Computed values

[r²SCAN] (110)-oriented UCu4Al8 surface in I4/mmm, terminated by 2 Cu over 2 Al and, on the other side, terminated by 2 Al over 2 Al and UCu2: mean surface energy = 1.51 J/m², mean tensile surface stress averaged over directions = 1.0 N/m
[r²SCAN] ScTiS3 in C2/m: electrons per atom (filled shells, Sc 3d) = 1.7, electrons per atom (filled shells, Ti 3d) = 2.7, band centre from the Fermi level (filled shells, Ti 3d) = -3.25 eV, electrons per atom (filled shells, S 3p) = 4.7, band centre from the Fermi level (filled shells, S 3p) = -3.92 eV
[r²SCAN with HSE06 band edges] chalcopyrite BeSnAs2 in I-42d, Sn on As's site, in the growth that favours it most: formation energy with Fermi level at valence band top (charge +2) = 2.09 eV, formation energy with Fermi level at valence band top (charge +1) = 1.25 eV, formation energy with Fermi level at valence band top (charge 0) = 1.31 eV, formation energy with Fermi level at valence band top (charge -1) = 1.82 eV
[r²SCAN] (101)-oriented Ni2CuZn3 surface in P4/mmm, terminated by NiZn over CuZn: surface energy = 1.81 J/m2
[r²SCAN] ScHfB4 in P6/mmm: shear modulus = 232 GPa, Young's modulus = 516 GPa
[r²SCAN+rVV10] CuAu2InO6 in C2/c: bulk modulus = 88 GPa
[r²SCAN+rVV10] Cu2HgSnTeSe3 in Cm, at a temperature of 300 K: frequency below which heat is carried in 100 nm grains (50%) = 39 cm-1, frequency below which heat is carried in 100 nm grains (90%) = 91 cm-1
[r²SCAN+rVV10] Mg3BiSb in P3m1: rms displacement at 298 K (Mg, c) = 0.136 Å, rms displacement at 298 K (Mg, perpendicular to c) = 0.146 Å, rms displacement at 298 K (Bi, c) = 0.110 Å, rms displacement at 298 K (Bi, perpendicular to c) = 0.136 Å, rms displacement at 298 K (Sb, c) = 0.108 Å, rms displacement at 298 K (Sb, perpendicular to c) = 0.127 Å
[r²SCAN+U] CaVMoO6 in Cc: bulk over shear modulus = 2.12, longitudinal sound speed = 6.39 km/s, transverse sound speed = 3.44 km/s, mean sound speed = 3.84 km/s, Debye temperature = 492 K, minimum lattice thermal conductivity = 1.4 W/(m K)
[r²SCAN] Nb2AuC in R3m: states at Fermi level with spin-orbit coupling = 0.69 per eV per atom
[r²SCAN] Y3Ag4Zn2 in Amm2: shear modulus = 21.6 GPa, Young's modulus = 59.4 GPa, Poisson ratio = 0.38, density = 7.22 g/cm³, hydrostatic bulk modulus = 79.3 GPa, universal anisotropy index = 1.5
[r²SCAN] Ca3PuS4 in P4/mmm: sizes of spin moments (with spin-orbit coupling, Pu) = 4.92 μB